Calculated properties

[DFT-HSE06] Rb3K3H4Cl2 [C2]: mean distance between the chlorine site and the 6 closest atoms = 3.163 angstrom